{"compound": "ScInS3", "space_group": "I41/amd, tetragonal", "method": "DFT-r2SCAN", "interband spacing to the next-higher band at the electron band edge [eV]": 0.07, "minimum energy spacing between the highest and second-highest valence bands near the band edge [eV]": 0.00, "effective hole mass m_h* along the direction of smallest mass [m_e]": 2.41, "hole effective mass in the heaviest direction [m_e]": 10.21, "abs(E_v↑ − E_v↓) [eV]": 0.00, "energy separation between the highest and second-highest valence bands at the VBM k-point [eV]": 0.21}
{"compound": "half-Heusler NbCoSn", "method": "r²SCAN+rVV10", "interband spacing to the next-higher band at the electron band edge [eV]": 0.10, "minimum energy spacing between the highest and second-highest valence bands near the band edge [eV]": 0.00, "effective hole mass m_h* along the direction of smallest mass [m_e]": 1.19, "hole effective mass in the heaviest direction [m_e]": 1.19, "abs(E_v↑ − E_v↓) [eV]": 0.00, "energy separation between the highest and second-highest valence bands at the VBM k-point [eV]": 0.00}